## BaGaAl (P4/nmm), (100) surface, 4.4 Å film
DFT-HSE06 results
surface ionization energy: 2.8 eV

## La5P4As (Immm), (010) surface, 12.0 Å film
DFT-r2SCAN results
surface ionization energy: 3.8 eV

## Bi4O7 (P-1), (100) surface, ending in half a plane of Bi2O2 over 3 O, from the bulk band edges
DFT-r2SCAN results
surface ionization energy: 6.2 eV

## Cu2InGaTe4 (I-42m), (101) slab, terminated by half a layer of In over Te, from the bulk band edges
DFT-HSE06 results
surface ionization energy: 5.2 eV

## ordered Ga0.2Al0.8As (I-4m2), (100) slab, 4.0 Å thick layer
r2SCAN+D4 results
surface ionization energy: 5.8 eV

## Ga2AlAsTe3 (Cm), (001) slab, terminated by half a layer of Ga over Te, from the bulk band edges
r2SCAN+rVV10 results
surface ionization energy: 5.1 eV

## La7GdO12 (I2_12_12_1), (011) slab, terminated by LaO2 over O, 2 La, O, LaO2 and Gd, from the bulk band edges
DFT-HSE06 results
surface ionization energy: 5.0 eV

## MgCuP (F-43m), (110) surface, 10.2 Å film
DFT-HSE06 results
surface ionization energy: 4.2 eV

## MgGa2GeO6 (P2_1/c), (110) slab
DFT-r2SCAN results
surface ionization energy: 7.4 eV

## HfSHBr, sheet
LAK results
remark: doubtful
ionization energy: 7.1 eV

## beryllium hypophosphite (P4_12_12), (104) slab, terminated by H over H4O, from the bulk band edges
DFT-HSE06 results
surface ionization energy: 7.9 eV

## ordered SnSe0.75Te0.25, two-dimensional (2D) nanosheet, in the unit cell of Ge4Se3Te
DFT-HSE06 results
remark: doubtful: the cells may differ in a second way, such as a distortion that only some of them made, so their differences needn't come from the stated change
ionization energy: 3.8 eV

## ordered SnS0.5Se1.5 (Cm), two-dimensional (2D) nanosheet, 1L
DFT (LDA) results
remark: doubtful
surface ionization energy: 6.2 eV

## C16H12CdN10S2 (P-1), (010) slab, terminated by N over C and S, from the bulk band edges
DFT-HSE06 results
surface ionization energy: 7.5 eV

## ZnSO4·H2O (C2/c), (010) surface, ending in half a plane of Zn over 2 O, from the bulk band edges
DFT-r2SCAN results
surface ionization energy: 8.3 eV

## Pr2TiO5 (Pnma), (110) slab, terminated by 2 O (out of 3 O) over O (out of 3 O) and Ti, from the bulk band edges
DFT-HSE06 results
remark: 4f levels left out
surface ionization energy: 6.5 eV

## BaLa2In2O7 (P42/mnm), (001) surface, ending in Ba2O2 over O, from the bulk band edges
DFT-HSE06 results
surface ionization energy: 4.4 eV

## SiAsS, two-dimensional (2D) nanosheet
HSE12s results
ionization energy: 6.1 eV